Computed values

Compound  Symmetry  Case  Functional  Remark  Result
scheelite-type SrZnF4  -  H in an interstitial position  DD-RSH-CAM  -  trap level Et − Ev (+1/−1) 8.62 eV; trap depth Ec − Et (+1/−1) 3.23 eV
rutile GeO2  P42/mnm  vacancy of Ge next to a vacancy of O  PBE0  v_Ge–v_O can rearrange into a lower defect  trap level Et − Ev (−1/−2) 1.95 eV
barytocalcite BaCa(CO3)2  -  F dopant on an O site, site 2e at 0.64 0.25 0.51  hybrid DFT (HSE06)  further charges may be stable  trap level Et − Ev (+1/−1) 3.57 eV; trap depth Ec − Et (+1/−1) 3.16 eV
β-Ga2O3  -  complex of a native O interstitial and a native O interstitial  PBE0  O_i–O_i(-4) may not be converged  trap level Et − Ev (−2/−4) 4.27 eV